First-principles data

Within PBEsol, rock-salt SeSr [Fm-3m, No. 225] is found to have a computed band gap of 2.07 eV. Measurements on it find a band gap of 3.81 eV (NaCl structure, 2 K, indirect, X-Gamma).